Simulation summary

| Formula | Space group | Method | Elastic constant C33 [GPa] | Elastic constant C44 [GPa] | Poisson's ratio (Hill average) | Longitudinal speed of sound in a polycrystal [km/s] | Transverse speed of sound in a polycrystal [km/s] | Elastic Debye temperature [K] |
|---|---|---|---|---|---|---|---|---|
| Y2IrNi3 | R-3m | PBEsol | 250.5 | 59.14 | 0.333 | 4.863 | 2.432 | 326.4 |